{"formula": "GeP2Sr", "sg": "I-42d", "xc": "DFT-LDA", "remark": "doubtful: it includes the strain energy of another functional's geometry", "formation energy [eV/atom]": -0.57}